Computed values

When Sc3ZrFe8 in R3m is calculated with r2SCAN, the states at the Fermi level is 0.28 per eV per atom.

When ZrTaAlC in P-6m2 is calculated with r2SCAN, the states at the Fermi level is 0.40 per eV per atom.